Computed values

r2SCAN run on Na2Sn(BO3)2 (space group R-3) finished: m*_DOS (electrons) = 0.52 mₑ, conduction band effective density of states N_c at 300 K = 9.3e+18 cm⁻³, energy offset of the second conduction band from the first = 2.40 eV, hole eff. mass = 4.8 mₑ, hole DOS effective mass = 9.9 mₑ, effective density of states for holes at T = 300 K = 7.8e+20 cm⁻³
r2SCAN+U run on TlFeBr2F (space group P4/mmm) finished: m*_DOS (electrons) = 0.26 mₑ, conduction band effective density of states N_c at 300 K = 3.4e+18 cm⁻³, energy separation to the next conduction band of the same spin = 0.20 eV, hole eff. mass = 0.52 mₑ, hole DOS effective mass = 0.49 mₑ, effective density of states for holes at T = 300 K = 8.7e+18 cm⁻³
r2SCAN run on Na2OsO5(O2) (space group P21) finished: m*_DOS (electrons) = 5.0 mₑ, conduction band effective density of states N_c at 300 K = 2.8e+20 cm⁻³, energy separation to the next conduction band of the same spin = 0.00 eV, energy of the opposite-spin conduction band minimum above the CBM = 0.18 eV, hole eff. mass = 20 mₑ, hole DOS effective mass = 20 mₑ
r2SCAN run on SrCu2S2 (space group I41/amd) finished: m*_DOS (electrons) = 0.93 mₑ, conduction band effective density of states N_c at 300 K = 2.3e+19 cm⁻³, energy offset of the second conduction band from the first = 0.00 eV, hole eff. mass = 0.97 mₑ, hole DOS effective mass = 2.6 mₑ, effective density of states for holes at T = 300 K = 1e+20 cm⁻³
r2SCAN run on KNa2TaO4 (space group I-42m) finished: m*_DOS (electrons) = 0.60 mₑ, conduction band effective density of states N_c at 300 K = 1.2e+19 cm⁻³, energy offset of the second conduction band from the first = 2.15 eV, hole eff. mass = 7.2 mₑ, hole DOS effective mass = 16 mₑ, effective density of states for holes at T = 300 K = 1.7e+21 cm⁻³
r2SCAN run on MgV2O6 (space group Amm2) finished: m*_DOS (electrons) = 3.2 mₑ, conduction band effective density of states N_c at 300 K = 1.4e+20 cm⁻³, energy offset of the second conduction band from the first = 0.56 eV, hole eff. mass = 3.5 mₑ, hole DOS effective mass = 10 mₑ, effective density of states for holes at T = 300 K = 8.2e+20 cm⁻³
r2SCAN+rVV10 run on Cr(O2)F4 (space group P-1) finished: m*_DOS (electrons) = 12 mₑ, conduction band effective density of states N_c at 300 K = 1.1e+21 cm⁻³, energy separation to the next conduction band of the same spin = 1.72 eV, hole eff. mass = 11 mₑ, hole DOS effective mass = 20 mₑ, effective density of states for holes at T = 300 K = 2.2e+21 cm⁻³
r2SCAN+rVV10 run on Rb2VTe3 (space group P-1) finished: m*_DOS (electrons) = 5.1 mₑ, conduction band effective density of states N_c at 300 K = 2.9e+20 cm⁻³, energy separation to the next conduction band of the same spin = 0.23 eV, hole eff. mass = 6.9 mₑ, hole DOS effective mass = 5.8 mₑ, effective density of states for holes at T = 300 K = 3.5e+20 cm⁻³
r2SCAN+rVV10 run on RbMg2PuCl8 (space group P-1) finished: m*_DOS (electrons) = 14 mₑ, conduction band effective density of states N_c at 300 K = 1.4e+21 cm⁻³, energy separation to the next conduction band of the same spin = 0.05 eV, energy of the opposite-spin conduction band minimum above the CBM = 1.62 eV, hole DOS effective mass = 20 mₑ, effective density of states for holes at T = 300 K = 2.2e+21 cm⁻³
r2SCAN run on TbRhO3 (space group Pnma) finished: m*_DOS (electrons) = 6.4 mₑ, conduction band effective density of states N_c at 300 K = 4.1e+20 cm⁻³, energy offset of the second conduction band from the first = 0.00 eV, hole eff. mass = 2.5 mₑ, hole DOS effective mass = 2.6 mₑ, effective density of states for holes at T = 300 K = 1.1e+20 cm⁻³
r2SCAN run on scheelite-type SrMoO4 (space group I41/a) finished: m*_DOS (electrons) = 3.0 mₑ, conduction band effective density of states N_c at 300 K = 1.3e+20 cm⁻³, energy offset of the second conduction band from the first = 0.10 eV, hole eff. mass = 3.6 mₑ, hole DOS effective mass = 6.6 mₑ, effective density of states for holes at T = 300 K = 4.2e+20 cm⁻³
r2SCAN+rVV10 run on C6H5NS4 (space group P21/c) finished: m*_DOS (electrons) = 10 mₑ, conduction band effective density of states N_c at 300 K = 8.2e+20 cm⁻³, energy offset of the second conduction band from the first = 0.00 eV, hole eff. mass = 4.1 mₑ, hole DOS effective mass = 6.6 mₑ, effective density of states for holes at T = 300 K = 4.2e+20 cm⁻³
r2SCAN+rVV10 run on C3H5N5O2 (space group C2/c) finished: m*_DOS (electrons) = 9.3 mₑ, conduction band effective density of states N_c at 300 K = 7.2e+20 cm⁻³, energy offset of the second conduction band from the first = 0.00 eV, hole eff. mass = 15 mₑ, hole DOS effective mass = 15 mₑ, effective density of states for holes at T = 300 K = 1.5e+21 cm⁻³
r2SCAN run on YAcNpO6 (space group P-31c) finished: m*_DOS (electrons) = 20 mₑ, conduction band effective density of states N_c at 300 K = 2.2e+21 cm⁻³, energy separation to the next conduction band of the same spin = 0.00 eV, energy of the opposite-spin conduction band minimum above the CBM = 0.08 eV, hole DOS effective mass = 23 mₑ, effective density of states for holes at T = 300 K = 2.7e+21 cm⁻³
r2SCAN run on Ba3PtO4 (space group I4/mmm) finished: m*_DOS (electrons) = 3.0 mₑ, conduction band effective density of states N_c at 300 K = 1.3e+20 cm⁻³, energy offset of the second conduction band from the first = 0.80 eV, hole eff. mass = 4.6 mₑ, hole DOS effective mass = 12 mₑ, effective density of states for holes at T = 300 K = 9.8e+20 cm⁻³
r2SCAN+rVV10 run on Li3AgBr4 (space group Pmn21) finished: m*_DOS (electrons) = 0.40 mₑ, conduction band effective density of states N_c at 300 K = 6.4e+18 cm⁻³, energy offset of the second conduction band from the first = 1.22 eV, hole eff. mass = 3.3 mₑ, hole DOS effective mass = 5.0 mₑ, effective density of states for holes at T = 300 K = 2.8e+20 cm⁻³
r2SCAN run on Rb2Zn3PuF12 (space group R-3m) finished: m*_DOS (electrons) = 33 mₑ, conduction band effective density of states N_c at 300 K = 4.7e+21 cm⁻³, energy separation to the next conduction band of the same spin = 0.00 eV, energy of the opposite-spin conduction band minimum above the CBM = 1.02 eV, hole eff. mass = 1.7 mₑ, hole DOS effective mass = 3.9 mₑ
r2SCAN run on PdSiSe (space group Pca21) finished: m*_DOS (electrons) = 0.35 mₑ, conduction band effective density of states N_c at 300 K = 5.1e+18 cm⁻³, energy offset of the second conduction band from the first = 0.68 eV, hole eff. mass = 0.38 mₑ, hole DOS effective mass = 1.0 mₑ, effective density of states for holes at T = 300 K = 2.7e+19 cm⁻³
r2SCAN+rVV10 run on InGa2NpCl6 (space group R3) finished: m*_DOS (electrons) = 15 mₑ, conduction band effective density of states N_c at 300 K = 1.5e+21 cm⁻³, energy separation to the next conduction band of the same spin = 0.07 eV, energy of the opposite-spin conduction band minimum above the CBM = 0.42 eV, hole eff. mass = 25 mₑ, hole DOS effective mass = 9.7 mₑ
r2SCAN+rVV10 run on KTl2In3Br6 (space group C2/m) finished: m*_DOS (electrons) = 1.2 mₑ, conduction band effective density of states N_c at 300 K = 3.2e+19 cm⁻³, energy offset of the second conduction band from the first = 0.47 eV, hole eff. mass = 0.80 mₑ, hole DOS effective mass = 2.0 mₑ, effective density of states for holes at T = 300 K = 7e+19 cm⁻³
r2SCAN run on TlCu(SeO4)2 (space group R-3) finished: m*_DOS (electrons) = 9.1 mₑ, conduction band effective density of states N_c at 300 K = 6.9e+20 cm⁻³, energy separation to the next conduction band of the same spin = 0.07 eV, energy of the opposite-spin conduction band minimum above the CBM = 3.13 eV, hole eff. mass = 3.1 mₑ, hole DOS effective mass = 7.5 mₑ
r2SCAN+rVV10 run on Ba2Np3Se8 (space group C2/m) finished: m*_DOS (electrons) = 22 mₑ, conduction band effective density of states N_c at 300 K = 2.6e+21 cm⁻³, energy separation to the next conduction band of the same spin = 0.00 eV, hole eff. mass = 13 mₑ, hole DOS effective mass = 7.1 mₑ, effective density of states for holes at T = 300 K = 4.7e+20 cm⁻³
r2SCAN run on K4RuO4 (space group I4/m) finished: m*_DOS (electrons) = 24 mₑ, conduction band effective density of states N_c at 300 K = 2.9e+21 cm⁻³, energy separation to the next conduction band of the same spin = 0.67 eV, hole DOS effective mass = 36 mₑ, effective density of states for holes at T = 300 K = 5.5e+21 cm⁻³, separation of the two highest valence bands in the VBM spin channel = 0.00 eV
r2SCAN+rVV10 run on Ag2ScCl5 (space group Cmcm) finished: m*_DOS (electrons) = 4.8 mₑ, conduction band effective density of states N_c at 300 K = 2.7e+20 cm⁻³, energy offset of the second conduction band from the first = 0.00 eV, hole eff. mass = 3.2 mₑ, hole DOS effective mass = 5.3 mₑ, effective density of states for holes at T = 300 K = 3.1e+20 cm⁻³